Li₂CoTiO₄ [P1̄] / HSE06 hybrid DFT (remark: another spin order may be lower) / magnetic moment 3.00 μB/formula unit
Ti9AlGa5 [Cm] / GGA-PBEsol (remark: another spin order may be lower) / magnetic moment 2.22 μB/formula unit
manganese pyroarsenate [C2] / GGA-PBE / magnetic moment 0.00 μB/formula unit
Y₁₃Hf₁₆N₃₀ [P3̄m1] / r2SCAN meta-GGA / magnetic moment 0.00 μB/formula unit
diopside (CaMgSi2O6) [C2/c] / HSE06 hybrid DFT / magnetic moment 0.00 μB/formula unit
VTiSSe₃ [Pm] / PBE+D3(BJ) (remark: another spin order may be lower) / magnetic moment 0.98 μB/formula unit
EuCdGeSe₄ [Ama2] / revPBE+D3 (remark: in its own antiferromagnetic order) / magnetic moment 0.00 μB/formula unit
V₃Tc₃MnRu [R3m] / r²SCAN+rVV10 / magnetic moment 3.4 μB/formula unit